DFT results

We ran r²SCAN on AuFeMn2N [P4/mmm] and found that its E above hull is 27 meV per atom, its atomization energy per atom is 4.22 eV atom⁻¹, its density of states at the Fermi level is 0.32 per eV per atom, its bare electronic specific heat coefficient γ is 3.75 mJ/(mol K²), its mass per unit volume is 10.01 g cm⁻³ and its heat of formation with spin-orbit effects included is -0.370 eV atom⁻¹. When amorphous aluminum magnesium silicon oxide (Al0.4Mg0.31Si0.29O1.49) is calculated with r2SCAN+rVV10 (remark: a learned potential made the glass), the vibrational entropy S_vib at 300 K is 1.72 k_B per atom and the zero-point vibrational energy is 91.0 meV per atom. When InRu2Sc3 [P4/mmm] is calculated with r²SCAN, the E above hull is 0.0 meV per atom, the atomization energy per atom is 5.16 eV atom⁻¹, the density of states at the Fermi level is 0.48 per eV per atom, the bare electronic specific heat coefficient γ is 6.84 mJ/(mol K²) and the mass per unit volume is 6.84 g cm⁻³. We ran PBEsol+DMFT on Au2Ti [I4/mmm] (strained +3.6% in shear between [100] and [001]) and found that its γel is 6.174 mJ/(mol K²). When In2AgCuPd2Zr2 [P-4m2] is calculated with r²SCAN, the E above hull is 19 meV per atom, the atomization energy per atom is 4.40 eV atom⁻¹, the density of states at the Fermi level is 0.37 per eV per atom, the bare electronic specific heat coefficient γ is 6.88 mJ/(mol K²) and the mass per unit volume is 9.29 g cm⁻³. We ran r²SCAN on WVTa [Imma] and found that its E above hull is 12 meV per atom, its atomization energy per atom is 7.01 eV atom⁻¹, its density of states at the Fermi level is 0.44 per eV per atom, its bare electronic specific heat coefficient γ is 3.09 mJ/(mol K²), its mass per unit volume is 14.31 g cm⁻³ and its heat of formation with spin-orbit effects included is -0.138 eV atom⁻¹. When LaY2ScS4 [P2/m] is calculated with r²SCAN, the E above hull is 61 meV per atom, the atomization energy per atom is 5.72 eV atom⁻¹, the density of states at the Fermi level is 0.52 per eV per atom, the bare electronic specific heat coefficient γ is 9.84 mJ/(mol K²) and the mass per unit volume is 4.74 g cm⁻³. We ran r²SCAN on K2HgCl4·H2O [Pbam] and found that its CV at 50 K is 92 J/(mol K), its CV at 100 K is 153 J/(mol K), its CV at 200 K is 192 J/(mol K), its CV at 298 K is 206 J/(mol K), its CV at 600 K is 222 J/(mol K) and its CV at 1000 K is 230 J/(mol K). When PtInSi [P4/nmm] is calculated with r²SCAN, the E above hull is 0.0 meV per atom, the atomization energy per atom is 4.78 eV atom⁻¹, the density of states at the Fermi level is 0.30 per eV per atom, the bare electronic specific heat coefficient γ is 2.10 mJ/(mol K²), the mass per unit volume is 10.05 g cm⁻³ and the heat of formation with spin-orbit effects included is -0.530 eV atom⁻¹. We ran r²SCAN on Mg2ZrGa [P4/mmm] and found that its E above hull is 72 meV per atom, its atomization energy per atom is 3.28 eV atom⁻¹, its density of states at the Fermi level is 0.42 per eV per atom, its bare electronic specific heat coefficient γ is 3.92 mJ/(mol K²) and its mass per unit volume is 4.47 g cm⁻³. When Sn2ZnCuCa [I-4m2] is calculated with r²SCAN, the E above hull is 69 meV per atom, the atomization energy per atom is 3.10 eV atom⁻¹, the density of states at the Fermi level is 0.20 per eV per atom, the bare electronic specific heat coefficient γ is 2.30 mJ/(mol K²), the mass per unit volume is 6.07 g cm⁻³ and the heat of formation with spin-orbit effects included is -0.305 eV atom⁻¹. We ran r²SCAN on Ni2NpGe2 [I4/mmm] and found that its atomization energy per atom is 4.86 eV atom⁻¹, its density of states at the Fermi level is 0.73 per eV per atom, its bare electronic specific heat coefficient γ is 8.55 mJ/(mol K²), its mass per unit volume is 10.28 g cm⁻³ and its heat of formation with spin-orbit effects included is -0.557 eV atom⁻¹. We ran r²SCAN on NbGdNaKO5 [P4/nmm] and found that its phonon contribution to the entropy (T = 50 K) is 19.8 J/(mol K), its phonon contribution to the entropy (T = 100 K) is 63.9 J/(mol K), its phonon contribution to the entropy (T = 200 K) is 147.6 J/(mol K), its phonon contribution to the entropy (T = 298 K) is 214.2 J/(mol K), its phonon contribution to the entropy (T = 600 K) is 352.8 J/(mol K) and its phonon contribution to the entropy (T = 1000 K) is 463.5 J/(mol K). When InMg2Ca6 [P-3m1] is calculated with r²SCAN, the E above hull is 72 meV per atom, the atomization energy per atom is 2.18 eV atom⁻¹, the density of states at the Fermi level is 0.94 per eV per atom, the bare electronic specific heat coefficient γ is 20.07 mJ/(mol K²) and the mass per unit volume is 2.19 g cm⁻³. We ran r2SCAN+U on Mn8AgLa7O24 [Pm-3m] and found that its E above hull is 27 meV per atom, its density of states at the Fermi level is 0.08 per eV per atom, its bare electronic specific heat coefficient γ is 7.2 mJ/(mol K²) and its mass per unit volume is 6.77 g cm⁻³. When AuPt3Ni2 [P4/mmm] is calculated with r²SCAN, the E above hull is 34 meV per atom, the atomization energy per atom is 5.03 eV atom⁻¹, the density of states at the Fermi level is 0.86 per eV per atom, the bare electronic specific heat coefficient γ is 12.18 mJ/(mol K²), the mass per unit volume is 17.5 g cm⁻³ and the heat of formation with spin-orbit effects included is -0.063 eV atom⁻¹.